Simulation summary

DFT (PBEsol) gives tetragonal PtS a unit-cell volume (Z = 2) of 73.21 Å³ and a volume per atom of 18.30 Å³.
r2SCAN+U+rVV10 gives NiPb2CsCl8 (space group P-1, triclinic) a unit-cell volume of 333.1 Å³ and a number of atoms in the cell of 12.
r2SCAN meta-GGA predicts that Pm2NdPrN4 (space group P2/m, monoclinic) has a unit-cell volume of 136.2 Å³ and a number of atoms in the cell of 8.
rVV10 predicts that ScSbSeTe2 (space group C2/m, monoclinic) has a unit-cell volume of 617.9 Å³ and a number of formula units Z of 4.
PET-MAD-S 1.6 (machine-learned potential) gives rock-salt LiF a unit-cell volume (8 atoms) of 64.26 Å³.
HSE06 hybrid DFT gives Na2SrS2 (space group P-3m1) a unit-cell volume of 123.3 Å³ and a number of formula units Z of 1.
r2SCAN+D3(BJ) gives HfZrS4 (space group P2/m) a unit-cell volume of 273.6 Å³ and a number of formula units Z of 2.
MACE-MPA-0 (machine-learned potential) predicts that ordered HfSb0.25As0.5P0.25 (space group P-6m2, hexagonal) has a unit-cell volume of 162.3 Å³, a number of atoms in the cell of 8 and a volume per atom of 20.29 Å³.
SCAN+rVV10 gives ordered Zr0.5Hf0.5S1.5Se0.5 (space group P3m1, trigonal) a unit-cell volume (6 atoms) of 139.0 Å³.
r2SCAN meta-GGA gives AlAgS2 (space group P3m1, trigonal) a unit-cell volume (Z = 1) of 73.17 Å³.
rVV10 gives Cu2GeCl6 (space group R-3, rhombohedral) a unit-cell volume (hexagonal axes) of 593.5 Å³ and a number of atoms in the cell of 27.
r2SCAN meta-GGA predicts that PtMn2Cr (space group Fm-3m, cubic) (remark: doubtful) has a unit-cell volume (Z = 4) of 245.4 Å³.
r2SCAN+U predicts that TiNpCaO6 (space group P-31c, trigonal) has a unit-cell volume of 245.0 Å³ and a number of formula units Z of 2.
DFT (PBEsol) gives Ru3NbO8 (space group Cmmm, orthorhombic) a unit-cell volume (Z = 2) of 259.2 Å³ and a volume per atom of 10.80 Å³.
r2SCAN meta-GGA predicts that ZrSr2O2Se2 (space group I4/mmm, tetragonal) has a unit-cell volume of 288.8 Å³ and a number of atoms in the cell of 14.
MACE-MPA-0 (machine-learned potential) predicts that Fe2NiB2 (space group Immm) has a unit-cell volume (Z = 2) of 87.03 Å³.